First-principles data

compound	space group	theory	result
Pb₃Ge₅	Amm2, No. 38	MN15-L	electronic DOS in a window of about ±0.2 eV centered on the Fermi energy 0.172 states/eV per atom
Ag2CuAsS4	I-42m	AFQMC on cohesion (against r2SCAN+rVV10)	auxiliary-field quantum Monte Carlo correction to the cohesive energy -0.16 eV atom⁻¹